Computed values

* intermetallic Pt2HgSn4 (No. 166): PBEsol cell volume (hexagonal axes) 481.3 Å³, number of atoms in the cell 21
* Sb3Se8 (No. 148): PET-OMAD-S (machine-learned potential) cell volume (hexagonal axes, Z = 3) 835.2 Å³, volume per atom 25.31 Å³
* 2H-aluminum phosphide: PBE+D3 cell volume (Z = 2) 83.40 Å³, volume per atom 20.85 Å³
* intermetallic BaPd (No. 63): r2SCAN cell volume 245.0 Å³, number of formula units Z 4
* W6B3C (No. 38): MACE-MPA-0 (machine-learned potential) cell volume (20 atoms) 226.6 Å³
* intermetallic LaRhNi (No. 74): PET-OMat-S (machine-learned potential) cell volume (12 atoms) 212.4 Å³
* Pb2STe (No. 166): MACE-MPA-0 (machine-learned potential) cell volume (hexagonal axes) 375.4 Å³, number of formula units Z 3
* osmium sesquisilicide (No. 116): PBEsol cell volume (Z = 4) 279.5 Å³
* GaBN2 (No. 160): PET-OMat-S (machine-learned potential) cell volume (hexagonal axes, Z = 3) 105.6 Å³, volume per atom 8.797 Å³
* BaAgCuSiTe4 (No. 9): r2SCAN cell volume (Z = 4) 1019 Å³
* HfTa3CN3 (No. 221): HSE06 cell volume 86.99 Å³, number of formula units Z 1
* cubic calcium ruthenium trioxide: r2SCAN cell volume (Z = 1) 59.28 Å³
* ordered PbTe0.125S0.125Se0.75 (No. 10): r2SCAN cell volume (16 atoms) 476.5 Å³
* hafnium silicate (No. 141): PET-MAD-S 1.6 (machine-learned potential) cell volume (24 atoms) 258.8 Å³, volume per atom 10.78 Å³
* ThIn2 (P6/mmm): PBE cell volume (3 atoms) 81.63 Å³
* CsRb2TcO4 (I-42m): MACE-MPA-0 (machine-learned potential) cell volume (16 atoms) 370.7 Å³
* intermetallic BaAuIn (No. 187): r2SCAN cell volume (Z = 1) 93.69 Å³, volume per atom 31.23 Å³
* magnesium cadmium zinc selenide MgCdZnSe3 (No. 160): r2SCAN+rVV10 cell volume (hexagonal axes, 18 atoms) 460.4 Å³
* NaZr2PTe2 (No. 166): LDA cell volume (hexagonal axes) 414.0 Å³, number of atoms in the cell 18, volume per atom 23.00 Å³
* K3LuSi2O6(OH)2 (P-1): PBEsol cell volume (Z = 2) 416.3 Å³
* rock-salt AlAs (Fm-3m): PBEsol cell volume (8 atoms) 145.2 Å³
* YCrTeO6 (P-31c): r2SCAN+U cell volume 220.9 Å³, number of atoms in the cell 18
* ZrFePH (No. 129): r2SCAN cell volume (Z = 2) 89.76 Å³
* 3R-Nb2CS2: r2SCAN cell volume (hexagonal axes, Z = 3) 248.8 Å³